When Fe₂Co₅Ir (space group I4/mmm) is calculated with r²SCAN, the unscreened free-electron (Drude) plasma energy is 5.18 eV, the lowest principal unscreened plasma frequency is 4.94 eV, the energy of the lowest-lying plasmon is 15.62 eV, the localised surface plasmon Q factor (−ε_1/ε_2) for 633 nm light is 0.18, the α_s (opaque sample) is 35 % and the daylight transmittance of a 10 nm film is 21 %.
We ran r²SCAN on Ta₂Rh₉Zn (space group P4/mmm) and found that its unscreened free-electron (Drude) plasma energy is 5.00 eV, its lowest principal unscreened plasma frequency is 4.14 eV, its α_s (opaque sample) is 34 %, its daylight transmittance of a 10 nm film is 14 %, its spectral width of the hyperbolic regime is 0.00 eV and its average imaginary part of the interband relative permittivity (800–2500 nm) is 54.
We ran r²SCAN on CrNi9Zn2 (space group P4/mmm) and found that its unscreened free-electron (Drude) plasma energy is 3.48 eV, its lowest principal unscreened plasma frequency is 2.59 eV, its energy of the lowest-lying plasmon is 11.33 eV, its localised surface plasmon Q factor (−ε_1/ε_2) for 633 nm light is 0.69, its α_s (opaque sample) is 30 % and its daylight transmittance of a 10 nm film is 18 %.
We ran r²SCAN on La₃Zn₂Ge₄ (space group C2/m) and found that its unscreened free-electron (Drude) plasma energy is 3.14 eV, its lowest principal unscreened plasma frequency is 2.54 eV, its energy of the lowest-lying plasmon is 13.77 eV, its α_s (opaque sample) is 48 %, its daylight transmittance of a 10 nm film is 29 % and its spectral width of the hyperbolic regime is 0.00 eV.
When Au₄AlP₁₀ (space group R3m) is calculated with r²SCAN, the unscreened free-electron (Drude) plasma energy is 1.83 eV, the lowest principal unscreened plasma frequency is 0.81 eV, the energy of the lowest-lying plasmon is 18.20 eV, the α_s (opaque sample) is 62 %, the daylight transmittance of a 10 nm film is 37 % and the spectral width of the hyperbolic regime is 0.00 eV.
We ran r²SCAN on SrGa₂Si₂ (space group P3̄m1) and found that its unscreened free-electron (Drude) plasma energy is 2.69 eV, its lowest principal unscreened plasma frequency is 2.19 eV, its energy of the lowest-lying plasmon is 0.74 eV, its width of the transparent window on the high-energy side of the plasmon is 0.00 eV, its α_s (opaque sample) is 54 % and its daylight transmittance of a 10 nm film is 27 %.
When Hf₂FeCo₃ (space group R3̄m) is calculated with r²SCAN, the unscreened free-electron (Drude) plasma energy is 3.30 eV, the lowest principal unscreened plasma frequency is 3.22 eV, the energy of the lowest-lying plasmon is 18.05 eV, the localised surface plasmon Q factor (−ε_1/ε_2) for 633 nm light is 0.01, the α_s (opaque sample) is 40 % and the daylight transmittance of a 10 nm film is 15 %.
We ran r²SCAN on Sc8CN3S4 (space group R-3m) and found that its unscreened free-electron (Drude) plasma energy is 4.21 eV, its lowest principal unscreened plasma frequency is 3.33 eV, its energy of the lowest-lying plasmon is 19.64 eV, its α_s (opaque sample) is 61 %, its daylight transmittance of a 10 nm film is 66 % and its spectral width of the hyperbolic regime is 0.34 eV.
When ZrTiRu (space group Cmcm) is calculated with r²SCAN, the unscreened free-electron (Drude) plasma energy is 3.79 eV, the lowest principal unscreened plasma frequency is 3.04 eV, the energy of the lowest-lying plasmon is 14.39 eV, the α_s (opaque sample) is 41 %, the daylight transmittance of a 10 nm film is 17 % and the spectral width of the hyperbolic regime is 0.00 eV.
When Sc6AuAs2Se3 (space group C2/m) is calculated with r²SCAN, the unscreened free-electron (Drude) plasma energy is 2.39 eV, the lowest principal unscreened plasma frequency is 1.70 eV, the energy of the lowest-lying plasmon is 16.53 eV, the α_s (opaque sample) is 56 %, the daylight transmittance of a 10 nm film is 51 % and the spectral width of the hyperbolic regime is 0.00 eV.
We ran r²SCAN on YPdCuSn (space group F4̄3m) and found that its unscreened free-electron (Drude) plasma energy is 4.56 eV, its energy of the lowest-lying plasmon is 13.41 eV, its localised surface plasmon Q factor (−ε_1/ε_2) for 633 nm light is 0.34, its α_s (opaque sample) is 44 %, its daylight transmittance of a 10 nm film is 30 % and its average imaginary part of the interband relative permittivity (800–2500 nm) is 19.
When ScNi₄Au (space group F4̄3m) is calculated with r²SCAN, the unscreened free-electron (Drude) plasma energy is 3.35 eV, the energy of the lowest-lying plasmon is 10.82 eV, the localised surface plasmon Q factor (−ε_1/ε_2) for 633 nm light is 0.59, the α_s (opaque sample) is 36 %, the daylight transmittance of a 10 nm film is 25 % and the average imaginary part of the interband relative permittivity (800–2500 nm) is 54.
We ran r²SCAN on V2CuAl (space group P4/mmm) and found that its unscreened free-electron (Drude) plasma energy is 3.50 eV, its lowest principal unscreened plasma frequency is 2.96 eV, its energy of the lowest-lying plasmon is 17.20 eV, its α_s (opaque sample) is 47 %, its daylight transmittance of a 10 nm film is 16 % and its spectral width of the hyperbolic regime is 0.00 eV.
We ran r²SCAN+rVV10 on Y₈Ge₃BiTe₄ (space group R3̄m) and found that its unscreened free-electron (Drude) plasma energy is 2.70 eV, its lowest principal unscreened plasma frequency is 2.63 eV, its energy of the lowest-lying plasmon is 0.70 eV, its width of the transparent window on the high-energy side of the plasmon is 0.23 eV, its α_s (opaque sample) is 63 % and its daylight transmittance of a 10 nm film is 39 %.
We ran r²SCAN on Fr₂YbF₄ (space group I4/mmm) and found that its unscreened free-electron (Drude) plasma energy is 1.32 eV, its lowest principal unscreened plasma frequency is 1.25 eV, its energy of the lowest-lying plasmon is 0.83 eV, its interband absorption onset energy is 8.84 eV, its width of the transparent window on the high-energy side of the plasmon is 8.00 eV and its α_s (opaque sample) is 90 %.
We ran r²SCAN on YCuZn₂ (space group Cmcm) and found that its unscreened free-electron (Drude) plasma energy is 4.43 eV, its lowest principal unscreened plasma frequency is 3.87 eV, its energy of the lowest-lying plasmon is 12.99 eV, its localised surface plasmon Q factor (−ε_1/ε_2) for 633 nm light is 0.12, its α_s (opaque sample) is 38 % and its daylight transmittance of a 10 nm film is 21 %.